r2SCAN+rVV10 with HSE06 band edges run on MnTe(0001)/InAs(111)A finished: ΔE_v (film relative to the substrate) = 0.82 eV, ΔE_c (film relative to the substrate) = 1.59 eV
r2SCAN+rVV10 run on SrCr2Te4 (Imma) finished: modulus of elasticity in shear = 26 GPa, Young's modulus of elasticity = 65 GPa
r2SCAN+SOC run on V2CrRh9 (P4/mmm) finished: orbital contribution to the V magnetic moment with spins oriented along the c axis = -0.005 Bohr magnetons, orbital moment μ_L of V for spins parallel to the a axis = -0.007 Bohr magnetons
r2SCAN+rVV10 run on KAgCeBr6 (P-31c) finished: calculated E_g = 0.71 eV
r2SCAN with hybrid band edges run on a-Ga0.9Si0.1O1.55–4H-SiC interface (remark: a learned potential made the glass) finished: ΔE_v (semiconductor relative to the insulator) = 2.70 eV
r2SCAN+rVV10 with HSE06 band edges run on Sb2Se3 (C2/m), Mg on Sb's site, site 4i at 0.3 0 0.86 finished: E(0/−1) - E_VBM = 0.00 eV, E_CBM - E(0/−1) = 0.83 eV
SG4 run on Ca2MgZn3 (P63/mmc), Cd substituting for Mg, 1 in 6 (remark: doubtful: it includes the strain energy of another functional's geometry) finished: ΔE_sub = -0.40 eV
DFT (r2SCAN) run on β-TeO3, biaxially strained by -1% in the (0001) plane finished: lowest q = 0 optical phonon frequency ν_opt (minus sign if imaginary) = 228.1 cm-1, average lattice thermal conductivity at 300 K = 63.69 W/m·K, κ_lat ⊥ c at 300 K = 53.67 W/m·K, lattice contribution to the c-axis thermal conductivity at 300 K = 83.71 W/m·K, directionally averaged lattice thermal conductivity at 300 K without isotope scattering = 66.24 W/m·K
r2SCAN+rVV10 run on Cu3Nb2N3S (Pca21) finished: density ρ = 6.49 g/cm³, signed distance to the hull of all other phases (positive above) = 90 meV per atom, cohesive energy (E_coh) = 5.48 eV per atom, DOS at the Fermi level = 0.31 per eV per atom
DFT (r2SCAN) run on NbCoNiRh (Pmmm) finished: fractional change in magnetic moment per fractional change in volume = 2.07, bulk modulus (K) = 235 GPa
DFT (r2SCAN) run on La2Pt6SnB (R-3m) finished: mean atoms-in-molecules (AIM) basin volume for La = 20.9 Å³, mean atoms-in-molecules (AIM) basin volume for Pt = 21.5 Å³, mean atoms-in-molecules (AIM) basin volume for Sn = 18.2 Å³, mean atoms-in-molecules (AIM) basin volume for B = 5.2 Å³
DFT (r2SCAN) run on GaF2 (C2/c) finished: Ga–F nearest-neighbor distance = 1.86 Å
r2SCAN with HSE06 band edges run on KNaS (Pnma), Tb_Na defect, defect formation energy minimized over growth conditions (remark: further charges may be stable) finished: formation energy (E_F = E_g/2) = -0.22 eV
DFT-PBEsol run on TiGe (Pnma) finished: total magnetic moment per atom = 0.00 Bohr magnetons per atom
the Boltzmann equation for a metal (on r2SCAN's electron-phonon coupling, with PBEsol's spin-orbit correction) run on BaInSn (P3m1), spin-orbit: if heavy finished: phonon contribution to the electrical resistivity at 300 K at the r2SCAN level, with any spin-orbit coupling (SOC) correction included = 96.57 uOhm cm, minimum over directions of the phonon-limited resistivity ρ at 300 K (r2SCAN, with SOC correction if any) = 91.17 uOhm cm, resistivity anisotropy ρ_max/ρ_min (r2SCAN, with any spin-orbit correction) = 1.20, electron mean free path λ at 300 K (r2SCAN, with any SOC correction) = 3.2 nm, electron Drude lifetime τ_D at T = 300 K from r2SCAN, with spin–orbit correction if any = 5.1 fs, electrical resistivity of a square nanowire 8 nm wide at 300 K (r2SCAN, with any SOC correction) = 125.6 uOhm cm
DFT (r2SCAN) run on Ca2Ni3RuSi4 (P-4m2) finished: spectral width of the hyperbolic regime = 0.00 eV, average interband ε₂ between 800 and 2500 nm = 36
DFT (r2SCAN) run on RhRuS4 (P21/c), (010) surface plane, terminated by 2 S, with RhRu beneath finished: WF = 4.66 eV
DFT (r2SCAN) run on CoPd6Ag (P4/mmm) finished: modulus of elasticity in shear = 46.9 GPa, Young's modulus of elasticity = 129 GPa, Poisson's ratio (μ) = 0.37, density ρ = 11.2 g/cm³, bulk modulus (K) = 166 GPa, Ranganathan–Ostoja-Starzewski anisotropy index = 1.6
DFT (r2SCAN) run on CaAg2Au4Al (R-3m) finished: ε″ (interband, 0.5 eV) = 70, ε″ (interband, 0.75 eV) = 77, ε″ (interband, 1 eV) = 47, ε″ (interband, 1.25 eV) = 33, ε″ (interband, 1.5 eV) = 25, ε″ (interband, 2 eV) = 16
r2SCAN shifted to the HSE06 gap run on CuRuTaO6 (P42nm) finished: calculated onset–gap separation (E_onset − E_gap) = 0.23 eV, E_onset (direct absorption, α = 10/μm) = 1.63 eV, direct contribution to the absorption coefficient at 589 nm = 41 per μm, ideal solar cell efficiency for a 0.5 μm thick absorber with direct absorption only = 24.9 %
DFT (r2SCAN) run on ilmenite KSbO3 (remark: without LO-TO splitting) finished: ω_max(Γ) = 656 cm-1
DFT (r2SCAN) run on BaAuBiSe3 (P21/m) finished: mean atomic volume = 29.3 A^3/atom
r2SCAN+rVV10 run on Zr2HfNbSe8 (C2/m), +1% biaxial strain in the (100) plane finished: lowest q = 0 optical phonon frequency ν_opt (minus sign if imaginary) = 61.18 cm-1
DFT (r2SCAN) run on La2Pd4InSn3 (P-4m2) finished: electronic density of states N(E_F) with SO coupling = 0.57 per eV per atom
r2SCAN with HSE06 band edges run on SrNb2O6 (P21/c), Nb on Sr's site, in the growth that favours it most (remark: further charges may be stable) finished: ΔE_f(q = +2) with the Fermi energy at the VBM = -5.41 eV
DFT (r2SCAN) run on Ca11Pd4In9 (Cmmm) finished: n(Pd 4d) per atom summed over filled states = 9.6, occupied Pd 4d band centre relative to E_F = -2.77 eV, n(In 5s) per atom summed over filled states = 1.5, occupied In 5s band centre relative to E_F = -5.23 eV, n(In 5p) per atom summed over filled states = 2.8, occupied In 5p band centre relative to E_F = -1.58 eV
DFT (r2SCAN) run on Cr2As (P-62m), dilute Si dopant (remark: it replaces As; with a chemical potential of -0.81 eV for the replaced atom) finished: enthalpy of solution from the pure element = -0.90 eV
WC run on Ge6SiO8 (F-43m) finished: heat of formation = -1.50 eV per atom
r2SCAN+rVV10 run on C14H15NO2 (P-1) finished: ratio of bulk modulus to shear modulus = 2.57, compressional wave velocity = 3.71 km/s, v_t = 1.88 km/s, average sound velocity = 2.10 km/s, Θ_D = 308 K, minimum phonon thermal conductivity = 1.0 W/m·K
DFT (r2SCAN) run on Ni2RhPt (P4/mmm) finished: n(Ni 3d) per atom summed over filled states = 8.7, occupied Ni 3d band centre relative to E_F = -2.18 eV, n(Rh 4d) per atom summed over filled states = 8.3, occupied Rh 4d band centre relative to E_F = -2.91 eV, n(Pt 5d) per atom summed over filled states = 9.0, occupied Pt 5d band centre relative to E_F = -3.67 eV
DFT (r2SCAN) run on Sc4GaGe3O4 (P3m1), (01-11) surface plane finished: surface formation energy = 0.79 J m-2
DFT (r2SCAN) run on MnRhIrAl (F-43m), 193Ir Mössbauer spectroscopy finished: Ir Mössbauer shift δ (w.r.t. Ir metal) = -0.15 mm/s